DFT results

Formula & Theory & Remark & κ$_{AF}$ at 100 K [W m⁻¹ K⁻¹] & κ$_{AF}$ at 150 K [W m⁻¹ K⁻¹] & κ$_{AF}$ at 200 K [W m⁻¹ K⁻¹] & κ$_{AF}$ at 250 K [W m⁻¹ K⁻¹] & κ$_{AF}$ at 400 K [W m⁻¹ K⁻¹] & κ$_{AF}$ at 500 K [W m⁻¹ K⁻¹] \\
\hline
amorphous Si60Mg40 oxide & r2SCAN+rVV10 & a learned potential made the glass; this method failed its lab check; its conductivities tend to be low & 0.488 & 0.701 & 0.848 & 0.950 & 1.12 & 1.18 \\
amorphous Hf83Ti9Ta8 oxide & r2SCAN+rVV10 & a learned potential made the glass; this method failed its lab check; its conductivities tend to be low & 0.409 & 0.565 & 0.686 & 0.777 & 0.927 & 0.975 \\
amorphous C$_{0.88}$H$_{0.12}$ (mass density 3.036 g cm⁻³) & r2SCAN+rVV10 & a learned potential made the glass; the glass is under strong stress; this method failed its lab check; its conductivities tend to be low & 0.458 & 0.923 & 1.42 & 1.90 & 2.98 & 3.43 \\